First-principles data

Crystal, Symmetry, Theory, Result
Sb3AsO6, P21, "r2SCAN+rVV10 with the gap of HSE06, with independent particles", "k (film, λ = 193 nm) 1.22; index of refraction of the film at 193 nm 2.40"
MgCdGe2As4, I-4, "r2SCAN with the gap of HSE06, with independent particles", "k (film, λ = 193 nm) 2.38; index of refraction of the film at 193 nm 1.58; thickness for OD 3 at 193 nm 45 nm"